We ran r2SCAN meta-GGA on a Sc<sub>4</sub>BBi<sub>2</sub>(001) slab (I4/mmm, tetragonal) (Sc-terminated, with Bi beneath) and found that its tensile surface stress averaged over directions is 0.8 N/m. When a β-ReCl<sub>4</sub>(001) slab (P2/c, monoclinic) (Cl-terminated, with Cl and Cl beneath) is calculated with r²SCAN+rVV10, the tensile surface stress averaged over directions is 0.0 N/m. We ran r2SCAN meta-GGA on the (10-11) surface of LiHg3 (P63/mmc) (ending in 2 Hg over LiHg) and found that its tensile surface stress averaged over directions is 0.7 N/m. We ran r²SCAN+rVV10 on a Sb<sub>3</sub>AsSe<sub>6</sub>(10-2) slab (P2<sub>1</sub>/m, monoclinic) (Se-terminated, with Se and SbAsSe<sub>3</sub> beneath) and found that its tensile surface stress averaged over directions is 0.0 N/m. We ran r2SCAN meta-GGA on an YTa<sub>6</sub>C<sub>3</sub>S<sub>6</sub>(001) slab (C2/m, monoclinic) (terminated by a half layer of Y, with 3 S beneath) and found that its tensile surface stress averaged over directions is 0.6 N/m. We ran r²SCAN+rVV10 on the (010) surface of MgHg3Te4 (Pmn21) (ending in Hg2Te2 over MgHgTe2) and found that its tensile surface stress averaged over directions is 0.2 N/m. When the (110) surface of AgZrO(AsO<sub>4</sub>) (C2/c, monoclinic) (terminated by Ag (out of AgAs), with O, As (out of AgAs) and O beneath) is calculated with r2SCAN meta-GGA, the tensile surface stress averaged over directions is 1.4 N/m. We ran r²SCAN+rVV10 on a SrAg<sub>2</sub>Te<sub>2</sub>(10-11) slab (P-3m1, trigonal) (Ag-terminated, with Te beneath) and found that its tensile surface stress averaged over directions is 0.4 N/m. We ran r2SCAN meta-GGA on a BaAu<sub>2</sub>(10-10) slab (P6/mmm, hexagonal) (Au-terminated, with Ba beneath) and found that its tensile surface stress averaged over directions is 0.6 N/m. We ran r²SCAN+rVV10 on a PtPb<sub>3</sub>Bi(100) slab (P4<sub>2</sub>/mnm, tetragonal) (Bi-terminated, with Pb beneath) and found that its tensile surface stress averaged over directions is 0.9 N/m. When a Hf<sub>2</sub>ZrN(110) slab (Cmmm, orthorhombic) (terminated by a half layer of Zr, with Hf beneath) is calculated with r2SCAN meta-GGA, the tensile surface stress averaged over directions is 1.6 N/m. When a LuCuSi(0001) slab (P6<sub>3</sub>/mmc, hexagonal) (terminated by a half layer of Lu, with CuSi beneath) is calculated with r2SCAN meta-GGA, the tensile surface stress averaged over directions is -0.1 N/m. When a Dy<sub>4</sub>MgRh(110) slab (F-43m, cubic) (Mg-terminated, with Rh, 5 Dy and Dy<sub>6</sub>Mg<sub>2</sub>Rh<sub>2</sub> beneath) is calculated with r2SCAN meta-GGA, the tensile surface stress averaged over directions is 0.6 N/m. When the (100) surface of stibnite Sb2S3 (Pnma) (ending in S over Sb) is calculated with r²SCAN+rVV10, the tensile surface stress averaged over directions is 0.1 N/m. When a MoFe<sub>2</sub> Laves phase(10-11) slab (P6<sub>3</sub>/mmc, hexagonal) (terminated by a half layer of Fe, with 2 Fe beneath) is calculated with r2SCAN meta-GGA, the tensile surface stress averaged over directions is 3.1 N/m. We ran r2SCAN meta-GGA on the (100) surface of Ag2GeS3 (Cmc21) (ending in AgS over GeS) and found that its tensile surface stress averaged over directions is -0.1 N/m.